When the AgNiO2 (001) surface (C2/c, monoclinic) (7.4 Å slab) is calculated with LDA, the work function φ is 5.16 eV.
We ran r²SCAN on the Sc5Sn3 (0001) surface (P63/mcm, hexagonal) (Sc3Sn3 termination above 2 Sc) and found that its work function φ is 4.36 eV.